DFT results

PbF2 (lead fluoride) [P41212] was studied in GGA-PBEsol (remark: doubtful), where its unit-cell volume (Z = 4) equals 214.2 Å³ and its volume per atom equals 17.85 Å³.
the W-Cu compound WCu [P4/nmm] was studied in GGA-PBEsol, where its unit cell volume equals 55.53 Å³ and its number of atoms in the cell equals 4.
Within r2SCAN+U, K3CoF6 (potassium hexafluorocobaltate(III)) [P-1] is found to have a volume of the conventional unit cell of 318.8 Å³, a number of formula units Z of 2 and a volume per atom of 15.94 Å³.
Within r2SCAN meta-GGA, the Dy-Co-Ga compound DyCoGa5 [P4/mmm] is found to have a volume of the conventional unit cell of 117.7 Å³, a number of formula units Z of 1 and a volume per atom of 16.81 Å³.
Within r2SCAN meta-GGA, Na6Ba3Zr26N39 [R3] is found to have a unit cell volume (hexagonal axes, Z = 3) of 3250 Å³.
Cs2KTl3Br6 [C2/m] was studied in r2SCAN+rVV10, where its volume of the conventional unit cell equals 906.0 Å³ and its number of formula units Z equals 2.
Within vdW-DF-cx, alpha-manganese arsenide is found to have a unit-cell volume of 59.80 Å³ and a number of formula units Z of 2.
NbRu2In [Fm-3m] was studied in MACE-MPA-0 (machine-learned potential), where its unit cell volume (16 atoms) equals 259.7 Å³.